Computed values

Calculations on Au2 I4 Rb1 Tl1 in I222 with r2SCAN+rVV10 shifted to the HSE06 gap yield a refractive index n along [100] at λ = 589 nm of 2.51, a refractive index for 589 nm light polarised parallel to the b-axis of 2.47 and a c-axis refractive index at 589 nm of 2.25. With r2SCAN+rVV10 shifted to the HSE06 gap, we obtain for As1 F9 O1 S1 in Pnma a refractive index n along [100] at λ = 589 nm of 1.43, a refractive index for 589 nm light polarised parallel to the b-axis of 1.41 and a c-axis refractive index at 589 nm of 1.43. Calculations on Br2 H5 N1 in Imm2 with r2SCAN+rVV10 shifted to the HSE06 gap yield a refractive index n along [100] at λ = 589 nm of 1.60, a refractive index for 589 nm light polarised parallel to the b-axis of 1.60 and a c-axis refractive index at 589 nm of 1.86. With r2SCAN+rVV10 shifted to the HSE06 gap, we obtain for Cu1 H2 O7 P2 in C2/c a refractive index for 589 nm light polarised parallel to the b-axis of 1.63, a n (λ = 589 nm, E at 31° to c) of 1.63 and a 589 nm refractive index along an indicatrix axis inclined at 13° to a of 1.66. With r2SCAN+rVV10 shifted to the HSE06 gap, we obtain for Ba4 S5 Sn1 in I4 a real part of the refractive index at 589 nm with the electric field perpendicular to c of 2.47 and a c-axis refractive index at 589 nm of 2.46. Calculations on RbPa2Br8 in P-1 with r2SCAN+rVV10 shifted to the HSE06 gap yield a 589 nm refractive index along an indicatrix axis inclined at 21° to a of 1.52, a RI at 589 nm (vibration direction 44° from b) of 1.84 and a n (λ = 589 nm, E at 27° to c) of 2.04. With r2SCAN shifted to the HSE06 gap, we obtain for Mo1 O6 Pa1 Pu1 in P-31c a real part of the refractive index at 589 nm with the electric field perpendicular to c of 1.09 and a c-axis refractive index at 589 nm of 0.50. With r2SCAN+rVV10 shifted to the HSE06 gap, we obtain for Nd2 S2 Te1 in P-3m1 a real part of the refractive index at 589 nm with the electric field perpendicular to c of 2.87 and a c-axis refractive index at 589 nm of 2.80. Calculations on Bi4 In2 S9 in P-3c1 with r2SCAN+rVV10 shifted to the HSE06 gap yield a real part of the refractive index at 589 nm with the electric field perpendicular to c of 3.95 and a c-axis refractive index at 589 nm of 3.96. Calculations on Ba3 Nb1 O1 P3 in Pnma with r2SCAN+rVV10 shifted to the HSE06 gap yield a refractive index n along [100] at λ = 589 nm of 2.88, a refractive index for 589 nm light polarised parallel to the b-axis of 4.11 and a c-axis refractive index at 589 nm of 3.82. Calculations on PCl5 (phosphorus pentachloride) in P4/n with r2SCAN+rVV10 shifted to the HSE06 gap yield a real part of the refractive index at 589 nm with the electric field perpendicular to c of 1.84 and a c-axis refractive index at 589 nm of 1.86. In the lab, it shows a refractive index of 1.674 (tetragonal, single crystal, at 589 nm, in the basal plane) and a refractive index of 1.708 (tetragonal, single crystal, at 589 nm, along c). With r2SCAN shifted to the HSE06 gap, we obtain for Ba5PuN4F2 in Amm2 a refractive index n along [100] at λ = 589 nm of 2.74, a refractive index for 589 nm light polarised parallel to the b-axis of 2.58 and a c-axis refractive index at 589 nm of 2.63. With r2SCAN shifted to the HSE06 gap+SOC, we obtain for Ba1 Bi1 I1 O2 in Cmcm a refractive index n along [100] at λ = 589 nm of 2.20, a refractive index for 589 nm light polarised parallel to the b-axis of 2.11 and a c-axis refractive index at 589 nm of 2.25. With r2SCAN+U+rVV10 shifted to the HSE06 gap, we obtain for FeOF (iron oxyfluoride) in Pmmn a refractive index n along [100] at λ = 589 nm of 2.01, a refractive index for 589 nm light polarised parallel to the b-axis of 2.33 and a c-axis refractive index at 589 nm of 1.88. Calculations on Cs1 Se2 Y1 in P6_3/mmc with r2SCAN+rVV10 shifted to the HSE06 gap yield a real part of the refractive index at 589 nm with the electric field perpendicular to c of 2.42 and a c-axis refractive index at 589 nm of 2.34. Calculations on KMoH2Cl8 in P-1 with r2SCAN+U+rVV10 shifted to the HSE06 gap yield a n (λ = 589 nm, E nearly ⊥ ab) of 2.00, a RI at 589 nm (vibration direction 36° from b) of 2.39 and a 589 nm refractive index along an indicatrix axis inclined at 36° to a of 2.57. With r2SCAN shifted to the HSE06 gap, we obtain for Al1 O4 Rb2 Tl1 in I-4 a real part of the refractive index at 589 nm with the electric field perpendicular to c of 1.89 and a c-axis refractive index at 589 nm of 1.83. With r2SCAN shifted to the HSE06 gap, we obtain for alamosite (lead metasilicate) a 589 nm refractive index along an indicatrix axis inclined at 43° to a of 1.94, a refractive index for 589 nm light polarised parallel to the b-axis of 1.95 and a n (λ = 589 nm, E at 13° to c) of 1.96. In experiments on it, the refractive index is 1.961 (monoclinic, at 589 nm, middle principal value). With r2SCAN+U shifted to the HSE06 gap, we obtain for Ca2MoO4 in Pbca a refractive index n along [100] at λ = 589 nm of 2.22, a refractive index for 589 nm light polarised parallel to the b-axis of 2.26 and a c-axis refractive index at 589 nm of 2.18. With r2SCAN+U+rVV10 shifted to the HSE06 gap, we obtain for Br6 K1 Ti2 in C2/m a refractive index for 589 nm light polarised parallel to the b-axis of 1.53, a n (λ = 589 nm, E nearly ⊥ ab) of 1.90 and a 589 nm refractive index along an indicatrix axis inclined at 7° to a of 1.95. With r2SCAN+rVV10 shifted to the HSE06 gap, we obtain for ordered Hg0.5Cd0.5Se in Pmn2_1 a refractive index n along [100] at λ = 589 nm of 2.80, a refractive index for 589 nm light polarised parallel to the b-axis of 2.78 and a c-axis refractive index at 589 nm of 2.82. Calculations on Cu1 Ho2 K1 Se4 in Cmcm with r2SCAN+rVV10 shifted to the HSE06 gap yield a refractive index n along [100] at λ = 589 nm of 2.75, a refractive index for 589 nm light polarised parallel to the b-axis of 2.67 and a c-axis refractive index at 589 nm of 2.80. Calculations on Ca2 Co1 O6 W1 in R3 with r2SCAN+U shifted to the HSE06 gap yield a real part of the refractive index at 589 nm with the electric field perpendicular to c of 2.24 and a c-axis refractive index at 589 nm of 2.21. With r2SCAN+rVV10 shifted to the HSE06 gap, we obtain for Au1 Cs1 Pa1 Te3 in Cmcm a refractive index n along [100] at λ = 589 nm of 2.99, a refractive index for 589 nm light polarised parallel to the b-axis of 2.71 and a c-axis refractive index at 589 nm of 3.14.